Computed values

Crystal & Space group & Method & Remark & Magnetic moment per formula unit [μB] \\
\hline
trifluoroiodomethane & Cmce, no. 64 & r²SCAN+rVV10 & - & 0.00 \\
LiAg$_{6}$Cd & P4/mmm, no. 123 & r2SCAN & - & 0.00 \\
NaCdMoF$_{6}$ & P$\bar{3}$1c, no. 163 & r²SCAN+U & the magnetic order is undecided & 0.00 \\
EuCo$_{6}$Sn$_{6}$ & P6/mmm, no. 191 & PBE+U & another spin order may be lower & 5.92 \\